| compound | space group | system | theory | (+1/0) level relative to the valence band maximum [eV] | (+1/0) level's depth below the conduction band minimum [eV] |
|---|---|---|---|---|---|
| InZnAgSe3 | Cm, monoclinic | interstitial hydrogen atom | DFT-HSE06 | 0.94 | 0.01 |